Calculated properties

Crystal  Space group  Method  ε″ (interband, 0.5 eV)  ε″ (interband, 0.75 eV)  ε″ (interband, 1 eV)  ε″ (interband, 1.25 eV)  ε″ (interband, 1.5 eV)  ε″ (interband, 2 eV)
tetragonal Sc$_{2}$MgPt$_{3}$  P4/mmm, #123  DFT-r2SCAN  43  21  15  12  14  8.9
orthorhombic Sr$_{2}$Ir$_{2}$ZnGa  Ibam, #72  DFT-r2SCAN  53  43  23  17  22  18
orthorhombic Mg$_{5}$ZrIr$_{6}$  Cmmm, #65  DFT-r2SCAN  60  20  10  7.8  7.3  15
RbMnTe2  I-4m2  r2SCAN+rVV10  23  7.9  3.5  2.4  1.6  0.23